Simulation summary

HSE06 hybrid DFT run on magnesium gallium oxide (MgGa2O4) (Imma, #74) finished: minimum vertical separation between the two lowest conduction bands near the CBM (HSE06, up to 5 eV) = 3.06 eV
HSE06 hybrid DFT run on BeSnAsP (Cc, #9) finished: minimum vertical separation between the two lowest conduction bands near the CBM (HSE06, up to 5 eV) = 0.05 eV